{"compound": "Hf2TaSe4Te2", "space_group": "#156", "method": "r2SCAN+D3(BJ)-ATM", "cell volume (9 atoms) [Å³]": 234.9}
{"compound": "Ti4Fe3Pd", "space_group": "P4/mmm", "method": "PBEsol", "unit cell volume (8 atoms) [Å³]": 105.4, "volume per atom [Å³]": 13.18}
{"compound": "Mg2HgSe3", "space_group": "#36", "method": "r2SCAN", "unit-cell volume [Å³]": 655.4, "number of formula units Z": 4}
{"compound": "LaCo4Zn", "space_group": "#187", "method": "PBEsol", "unit cell volume [Å³]": 85.58, "number of formula units Z": 1, "volume per atom [Å³]": 14.26}
{"compound": "In2GaAlP4", "space_group": "#82", "method": "PET-OMat-S+D3(BJ) (machine-learned potential)", "cell volume [Å³]": 362.8, "number of formula units Z": 2}
{"compound": "rhombohedral BaBiO3", "space_group": "#148", "method": "r2SCAN+rVV10", "volume of the conventional unit cell (hexagonal axes) [Å³]": 491.8, "number of formula units Z": 6, "volume per atom [Å³]": 16.39}
{"compound": "Ge2AsTe2", "space_group": "R-3m", "method": "r2SCAN+rVV10", "volume of the conventional unit cell (hexagonal axes, Z = 6) [Å³]": 789.3}
{"compound": "PbNb2S4", "space_group": "#166", "method": "r2SCAN+rVV10", "volume of the unit cell (hexagonal axes) [Å³]": 434.5, "number of atoms in the cell": 21}
{"compound": "CrNbN2", "space_group": "#123", "method": "r2SCAN", "unit cell volume (4 atoms) [Å³]": 41.07, "volume per atom [Å³]": 10.27}
{"compound": "elpasolite Rb2KHoF6", "space_group": "#225", "method": "r2SCAN", "unit cell volume [Å³]": 802.0, "number of atoms in the cell": 40}
{"compound": "ScRh3", "space_group": "#194", "method": "LDA", "unit cell volume [Å³]": 114.2, "number of atoms in the cell": 8}
{"compound": "As2Sr2CaCu2O8", "space_group": "#139", "method": "PBE+D3(BJ)", "volume of the unit cell [Å³]": 402.1, "number of atoms in the cell": 30}
{"compound": "Zr2N2S", "space_group": "#194", "method": "PBEsol", "cell volume V [Å³]": 142.2, "number of atoms in the cell": 10}
{"compound": "S", "space_group": "P3221", "method": "r2SCAN+D3(BJ)", "volume of the unit cell (9 atoms) [Å³]": 214.5}
{"compound": "Ti3Pt", "space_group": "Pm-3n", "method": "r2SCAN", "volume of the conventional unit cell (8 atoms) [Å³]": 128.6}
{"compound": "TiNbMoRh", "space_group": "#216", "method": "r2SCAN", "unit cell volume (16 atoms) [Å³]": 250.6}
{"compound": "Te", "space_group": "C2", "method": "PBE", "unit cell volume (6 atoms) [Å³]": 207.2, "volume per atom [Å³]": 34.53}
{"compound": "Hf2RhNiCu2Al2", "space_group": "#115", "method": "PET-OMat-S (machine-learned potential)", "unit cell volume [Å³]": 119.2, "number of atoms in the cell": 8, "volume per atom [Å³]": 14.90}
{"compound": "TiV5", "space_group": "#12", "method": "PBEsol", "unit cell volume [Å³]": 161.9, "number of atoms in the cell": 12}
{"compound": "VSnTe4", "space_group": "#10", "method": "rVV10", "cell volume [Å³]": 180.9, "number of formula units Z": 1}
{"compound": "V2NiC2", "space_group": "#139", "method": "r2SCAN", "cell volume V (Z = 2) [Å³]": 96.40, "volume per atom [Å³]": 9.640}
{"compound": "MgHgI2", "space_group": "P-3m1", "method": "r2SCAN+rVV10", "unit cell volume (4 atoms) [Å³]": 141.6}
{"compound": "HfZr2GeO8", "space_group": "#25", "method": "MACE-MPA-0 (machine-learned potential)", "cell volume V (Z = 1) [Å³]": 136.1}
{"compound": "NaAuTe2", "space_group": "C2/m", "method": "SOGGA", "conventional cell volume (Z = 2) [Å³]": 245.2, "volume per atom [Å³]": 30.66}
{"compound": "CsAg3S2", "space_group": "C2/m", "method": "r2SCAN+rVV10", "volume of the conventional unit cell (24 atoms) [Å³]": 568.6, "volume per atom [Å³]": 23.69}
{"compound": "FeTa3S6", "space_group": "#182", "method": "r2SCAN", "volume of the unit cell [Å³]": 355.0, "number of formula units Z": 2}
{"compound": "CuCdAlS3", "space_group": "#8", "method": "SOGGA", "cell volume (12 atoms) [Å³]": 238.6, "volume per atom [Å³]": 19.89}
{"compound": "luzonite-type In3GaAs4", "space_group": "#215", "method": "HSE06", "volume of the conventional unit cell [Å³]": 215.9, "number of formula units Z": 1}
{"compound": "Co4NiPt", "space_group": "C2", "method": "r2SCAN", "unit cell volume [Å³]": 139.3, "number of atoms in the cell": 12}
{"compound": "CoCu2", "space_group": "#225", "method": "PBE", "unit cell volume (12 atoms) [Å³]": 168.4, "volume per atom [Å³]": 14.03}
{"compound": "Zr2CoPd3Ge3", "space_group": "#38", "method": "HSE12s", "unit cell volume [Å³]": 288.5, "number of atoms in the cell": 18}
{"compound": "YScO3", "space_group": "Pnma", "method": "PBE", "unit cell volume [Å³]": 249.6, "number of formula units Z": 4, "volume per atom [Å³]": 12.48}